Computed values

* tetragonal YScAg₄ (P4/mmm), (110) slab, 10.1 Å thick: vdW-DF3-opt2 average DOS within approximately ±0.2 eV of the Fermi level 0.624 states/eV per atom
* orthorhombic CaLaIrCu (Amm2): r2SCAN+SOC average DOS within approximately ±0.2 eV of the Fermi level 0.552 states/eV per atom, average Fermi velocity 3.918 10⁵ m/s